Simulation summary

MnSb2F12 [P-1, no. 2] by r2SCAN+rVV10 (remark: the magnetic order is undecided) -> total spin moment 5.00 μB/formula unit
Li2Y4InGe4 [C2/m, no. 12] by r2SCAN -> net magnetic moment 0.00 μB per formula unit